First-principles data

Mg2Ge(110)/Sr3BiN(110) heterointerface
functional: r2SCAN+rVV10 with HSE06 band edges
Ec(Mg2Ge) - Ec(Sr3BiN): -0.42 eV

LaAsTe(001)/Ba5Sb4(001) heterointerface
functional: r2SCAN+rVV10 with HSE06 band edges
Ec(LaAsTe) - Ec(Ba5Sb4): -0.49 eV

BaO(100)/SiC(100) (F-43m) heterointerface
functional: r2SCAN+rVV10 with HSE06 band edges
Ec(BaO) - Ec(SiC): 2.06 eV

cubic GaN(100)/BP(100) heterointerface, coincidence cell 2
functional: r2SCAN+rVV10 with HSE06 band edges
remark: this method missed its lab check
Ec(GaN) - Ec(BP): -0.88 eV

Fd-3m Si(100) on Fd-3m Ge(100), fit 2
functional: r2SCAN+rVV10 with dielectric-dependent hybrid r2SCAN band edges
remark: this method missed its lab check
Ec(Si) - Ec(Ge): -0.32 eV
experimental value: the interface of Ge with Si (amorphous): conduction band offset 0.5 eV (Si's edge is the higher, film, a-Si/a-Ge, from optical gaps and measured zero valence offset)

F-43m AlAs(110) on F-43m BeTe(110)
functional: HSE06
remark: this method missed its lab check
Ec(AlAs) - Ec(BeTe): -0.70 eV

Cs2O(0001)/K3Bi(0001) heterointerface
functional: r2SCAN+rVV10 with HSE06 band edges
Ec(Cs2O) - Ec(K3Bi): 1.66 eV